DFT results

GeMgZn (P4/nmm); DFT-r2SCAN; average energy of a set of vacancies: 0.16 eV